[r2SCAN] Zr3AlC [Pm-3m]: unit cell volume (5 atoms) = 92.25 Å³, volume per atom = 18.45 Å³
[optPBE-vdW] monoclinic CSi3 [No. 10]: unit cell volume (8 atoms) = 123.3 Å³
[PET-MAD-S 1.6+D3(BJ) (machine-learned potential)] triclinic HgVO3 [No. 2]: unit cell volume (10 atoms) = 141.3 Å³, volume per atom = 14.13 Å³
[PW91] B2 CoHf: unit cell volume (2 atoms) = 31.37 Å³
[r2SCAN] monoclinic Zn2WO5 [No. 7]: unit cell volume = 384.3 Å³, number of formula units Z = 4, volume per atom = 12.01 Å³
[GFN1-xTB (tight binding)] In4BAs5 [R3m]: unit cell volume (hexagonal axes, 30 atoms) = 745.6 Å³, volume per atom = 24.85 Å³
[GFN1-xTB (tight binding)] In4GaYN6 [P3]: unit cell volume = 159.4 Å³, number of formula units Z = 1
[PET-OMAD-S (machine-learned potential)] trigonal CaSn2Se3 [No. 164]: unit cell volume (Z = 1) = 158.2 Å³
[optPBE-vdW] Pt2NiAgAl6 [P3m1]: unit cell volume (10 atoms) = 162.1 Å³
[r2SCAN] tetragonal Ti5NbNi4 [No. 83]: unit cell volume (Z = 1) = 140.7 Å³
[r2SCAN] ScRe2O6 [P21/c]: unit cell volume = 200.3 Å³, number of atoms in the cell = 18
[PBE] LuPt2Al [Fm-3m]: unit cell volume (Z = 4) = 281.0 Å³
[r2SCAN] B3GaP4 [P3m1]: unit cell volume (8 atoms) = 108.7 Å³
[PBE+U] Ca6Y2Cr4O15 [C2]: unit cell volume = 738.2 Å³, number of formula units Z = 2
[BLYP] tetragonal AgHg2GaS4 [No. 121]: unit cell volume (16 atoms) = 423.2 Å³
[r2SCAN+rVV10] monoclinic TiMnSe4 [No. 10]: unit cell volume (Z = 1) = 129.9 Å³, volume per atom = 21.65 Å³
[r2SCAN+rVV10] LuYTe3 [C2]: unit cell volume (Z = 4) = 672.4 Å³
[r2SCAN] triclinic ZnS2O7 [No. 2]: unit cell volume (20 atoms) = 264.8 Å³
[PET-OMat-S (machine-learned potential)] TaNS [P4/nmm]: unit cell volume (6 atoms) = 77.59 Å³
[r2SCAN+U+rVV10] rhombohedral Mg4NiO4(OH)2 [No. 166]: unit cell volume (hexagonal axes, Z = 3) = 335.0 Å³
[HSE06+D3] Cu4CdSeI4 [I-4m2]: unit cell volume (20 atoms) = 521.4 Å³
[rVV10] rhombohedral CrF3 [No. 167]: unit cell volume (hexagonal axes, 24 atoms) = 281.8 Å³, volume per atom = 11.74 Å³
[r2SCAN+rVV10] monoclinic B9O13Cl [No. 5]: unit cell volume = 924.6 Å³, number of atoms in the cell = 92
[r2SCAN] PbSnSe2 [Pmm2]: unit cell volume (4 atoms) = 115.3 Å³, volume per atom = 28.83 Å³
[PBEsol] rhombohedral Cd4S2SeTe [No. 160]: unit cell volume (hexagonal axes) = 671.5 Å³, number of formula units Z = 3, volume per atom = 27.98 Å³
[MACE-MPA-0 (machine-learned potential)] cubic TaNbMoNi [No. 216]: unit cell volume = 250.5 Å³, number of formula units Z = 4, volume per atom = 15.65 Å³
[LDA] cubic Y6SnGeC2 [No. 225]: unit cell volume = 857.2 Å³, number of atoms in the cell = 40, volume per atom = 21.43 Å³
[PBEsol] SiC [Cm]: unit cell volume (Z = 12) = 255.2 Å³
[PBEsol] tetragonal PdCu2 [No. 139]: unit cell volume = 74.58 Å³, number of formula units Z = 2
[r2SCAN] monoclinic Ba2Sc2CuAgSe6 [No. 6]: unit cell volume = 308.5 Å³, number of atoms in the cell = 12, volume per atom = 25.71 Å³
[HSE06] tetragonal Cs3NbO4 [No. 121]: unit cell volume = 444.3 Å³, number of atoms in the cell = 16
[PW91] cubic perovskite PbTiO3: unit cell volume (5 atoms) = 62.31 Å³